First-principles data

AuIn [Cmcm], (001) surface, 12.8 Å film / OFR2 (remark: doubtful) / mean density of states in a window of roughly ±0.2 eV centred on EF 0.376 states/eV per atom
antiperovskite Mn₃PtN [Pm-3m], lattice parameters set to Mn₃CuN values / MACE-MPA-0 (machine-learned potential) / lowest zone-center optical phonon frequency (negative if imaginary) 144.2 cm⁻¹
RbKNaF₃ [Imm2] / HSE06 hybrid DFT / computed band-gap energy 7.1 eV
SbSe [Imm2] / r2SCAN + spin-orbit coupling (remark: The undoped crystal's own electrons and holes change the coefficient by 10 μV/K or more up to 10²⁰ per cm³ at 300 K, up to 10²⁰ at 600 K and up to 10²⁰ at 900 K, and the second set's often at heavier doping and lower temperature too. Those values, of which some even have their sign reversed, hang on the overlap, and on giving electrons and holes the same relaxation time. r2SCAN can close a real gap. HSE06 gives these bands a gap of 0.02 eV) / undoped electrical conductivity over relaxation time at 300 K 4.1 ×10¹⁸ per Ω m s / undoped electrical conductivity over relaxation time at 600 K 10 ×10¹⁸ per Ω m s / undoped electrical conductivity over relaxation time at 900 K 20 ×10¹⁸ per Ω m s
GdY2Pd3In3 [Amm2], 155Gd Mössbauer spectrum / r2SCAN meta-GGA / isomer shift δ at the Gd site referred to a source embedded in SmPd₃ 0.34 mm/s / eQV_zz(Gd) 1.30 mm/s / principal EFG component Vzz at the Gd site 2.96 ×10²¹ V/m² / η of the EFG at Gd 0.52
MgHg₅Te₆ [P3m1], +1.5% uniaxial strain parallel to [11-20] / r2SCAN meta-GGA / E(ε) − E(0) 0.793 meV per atom / uniaxial stress σ (positive in tension) 0.511 GPa
amorphous In59Ga30Ge11 oxide / r2SCAN+rVV10 (remark: a learned potential made the glass) / harmonic lattice specific heat CV at 500 K 0.471 J/g·K / harmonic lattice specific heat CV at 600 K 0.486 J/g·K
LiCd₂GaSe₄ [I-4] / r2SCAN meta-GGA / unit cell dimension a 5.905 Å / c lattice constant 11.85 Å / mass per unit volume 4.964 g/cc / mean nearest-neighbor separation 2.491 Å
CoTi3Se6 [R-3] / r2SCAN meta-GGA / stiffness coefficient c11 134 GPa / stiffness coefficient c12 28.8 GPa / stiffness coefficient c13 30.7 GPa / stiffness coefficient c33 98.0 GPa / stiffness coefficient c44 41.5 GPa / stiffness coefficient c14 -0.4 GPa
FeCoPd2 [Cm] / r2SCAN meta-GGA / avg. Bader vol. (Fe) 10.6 Å3 / avg. Bader vol. (Co) 11.2 Å3 / avg. Bader vol. (Pd) 16.0 Å3
NaCaMn2(HPO4)2(PO4) [C2/c] / r2SCAN+U / compression modulus 88 GPa
MoFeCoGe [F-43m] / DFT (PBEsol) / C12 219.3 GPa / C44 100.6 GPa / largest atomic spin magnetic moment 1.221 Bohr magnetons / polycrystalline Poisson's ratio ν (Hill average) 0.376 / vL (polycrystal) 5.870 km s⁻¹ / isotropic aggregate VS 2.618 km s⁻¹
Tl₂CdZnF₆ [P4/mmm], -1.2% (001) biaxial strain / r2SCAN meta-GGA (remark: without LO-TO splitting) / ω_max(Γ) 530 cm⁻¹
Ca₂AlSi₂ [Immm] / r2SCAN meta-GGA / principal EFG component Vzz at the Ca site -0.66 ×10²¹ V/m² / η of the EFG at Ca 0.25 / size of the Ca NMR quadrupolar coupling CQ 0.647 MHz / highest pure quadrupole resonance frequency of calcium 0.138 MHz / principal EFG component Vzz at the Al site -0.77 ×10²¹ V/m² / η of the EFG at Al 0.37
CaCuZn₂Se₄ [I-42m] / PET-OMat-S (machine-learned potential) / C44 8.49 GPa / polycrystalline Poisson's ratio ν (Hill average) 0.443 / vL (polycrystal) 3.576 km s⁻¹ / isotropic aggregate VS 1.145 km s⁻¹ / Debye temperature (elastic) 131.7 K
Sr₇CaPd₂O₁₂ [R32] / r2SCAN meta-GGA / rms vibrational amplitude of strontium along a single axis at T = 0 K 0.039 Å / rms vibrational amplitude of calcium along a single axis at T = 0 K 0.044 Å / rms vibrational amplitude of palladium along a single axis at T = 0 K 0.030 Å / rms vibrational amplitude of oxygen along a single axis at T = 0 K 0.057 Å
Sc₄Pd₄Pt₅ [I4/m] / r2SCAN meta-GGA / g(EF) 0.37 per eV per atom
Mg₅In₂Ga₂ [Cmce] / r2SCAN meta-GGA / unscreened free-electron (Drude) plasma energy 5.15 eV / minimum Drude plasma frequency over polarization directions 4.02 eV / energy of the lowest-lying plasmon 11.97 eV / plasmonic quality factor −ε1/ε2 at 633 nm 1.1 / αs (opaque sample) 20 % / visible transmittance T_vis at a film thickness of 10 nm 17 %
LuTaO4 [I41/a], Lu on Ta's site, in the growth that favours it most / r2SCAN with HSE06 band edges (remark: further charges may be stable) / E_form (EF at midgap) -0.53 eV
Cs₂Hg₅ [C2/m] / r2SCAN meta-GGA / R(450 nm) 34 % / R(550 nm) 34 % / R(633 nm) 30 % / R(650 nm) 30 %
PuIrIn₅ [P4/mmm] / r2SCAN meta-GGA / Pu-6d N(EF) per eV per Pu atom 0.39 / Pu-5f N(EF) per eV per Pu atom 1.72 / Ir-5d N(EF) per eV per Ir atom 0.29 / In-5s N(EF) per eV per In atom 0.026 / In-5p N(EF) per eV per In atom 0.20
AuIr₅S₈ [F-43m] / r2SCAN meta-GGA / μ_0M_s 0.094 T / electron spin polarisation at εF 96 %
Mn₂ZnN [Cmcm] / r2SCAN meta-GGA / principal EFG component Vzz at the Zn site 4.89 ×10²¹ V/m² / η of the EFG at Zn 0.22 / size of the Zn NMR quadrupolar coupling CQ 14.4 MHz / highest pure quadrupole resonance frequency of zinc 4.29 MHz / principal EFG component Vzz at the N site -0.74 ×10²¹ V/m² / η of the EFG at N 0.38
La₅O₄(SeO₃)₂Cl₃ [C2/m] / r2SCAN meta-GGA / Cl 3p orbital occupancy per atom 5.5 / DOS-weighted average of E − E_VBM over occupied Cl 3p states -1.26 eV / O 2p orbital occupancy per atom 4.7 / DOS-weighted average of E − E_VBM over occupied O 2p states -2.05 eV